Computed values

When Mo3N2 (space group C2/m) is calculated with r²SCAN, the elastic shear modulus is 168 GPa and the E is 432 GPa.